silver gallium sulfide (AgGaS2) (Pna21), substitutional Sr impurity at the Ag site
functional: hybrid DFT (HSE06)
E(+/0) - E_VBM: 2.35 eV
donor ionization energy (+/0): 0.03 eV